We ran HSE06 hybrid DFT on Mg6SbPN2 (P4/mmm) and found that its calculated direct band gap is 1.93 eV, its calculated E$_g$ (with SOC) is 1.76 eV and its E$_{hull}$ (compound itself excluded from the hull) is 14 meV per atom.